DFT results

[DFT (LDA)] MgCr2O4 [Fd-3m]: spin magnetic moment μS on the chromium atom = 2.22 μB [lab value: ordered moment 2.63 μB (for Cr, 4.2 K)]